First-principles data

At the MACE-MPA-0 (machine-learned potential) level, quadruple perovskite calcium copper ruthenate shows a unit cell volume (Z = 2) of 421.3 Å³ and a volume per atom of 10.53 Å³.
At the PET-MAD-S 1.6+D3(BJ) (machine-learned potential) level, Y2InGaN4 (Amm2) shows a unit cell volume (16 atoms) of 249.6 Å³ and a volume per atom of 15.60 Å³.
According to r2SCAN+SOC, TaRh2 (P63/mmc) has a unit cell volume (Z = 2) of 90.56 Å³.
According to r2SCAN, Ca2DySi3 (Cmcm, No. 63) has a unit cell volume (24 atoms) of 547.9 Å³.
According to r2SCAN, ScAgSn (P63mc, No. 186) has a unit cell volume of 129.0 Å³ and a number of atoms in the cell of 6.
At the r2SCAN level, LaPtBi2 (P4/nmm, No. 129) shows a unit cell volume (Z = 2) of 221.6 Å³.
At the r2SCAN level, Nb5Ge (Cmmm, No. 65) shows a unit cell volume of 209.6 Å³ and a number of formula units Z of 2.
According to PBEsol, rock-salt PbTe (Fm-3m) has a unit cell volume (8 atoms) of 267.5 Å³.
At the vdW-DF3-opt1 level, TlInTe2 (thallium indium ditelluride) (I-4m2, No. 119) shows a unit cell volume of 274.0 Å³ and a number of formula units Z of 2.
According to r2SCAN+rVV10, Tl2AgSnTe4 (C2, No. 5) has a unit cell volume (Z = 2) of 532.3 Å³.
At the r2SCAN level, Ba3La2(CO3)5F2 (C2/m, No. 12) shows a unit cell volume of 1452 Å³ and a number of formula units Z of 4.
At the r2SCAN+U+rVV10 level, CuFeCl4 (P-42c) shows a unit cell volume of 281.4 Å³, a number of atoms in the cell of 12 and a volume per atom of 23.45 Å³.
At the WC level, K3BrI2 (P-3m1, No. 164) shows a unit cell volume of 244.1 Å³ and a number of formula units Z of 1.
At the GAM level, Cd2MgHg2ZnS6 (Cm, No. 8) shows a unit cell volume (24 atoms) of 611.9 Å³ and a volume per atom of 25.50 Å³.
According to r2SCAN, LiY2Sn6 (Cmmm) has a unit cell volume of 448.6 Å³, a number of atoms in the cell of 18 and a volume per atom of 24.92 Å³.
At the r2SCAN level, YNi3Ga2 (Cmmm) shows a unit cell volume (Z = 2) of 174.7 Å³.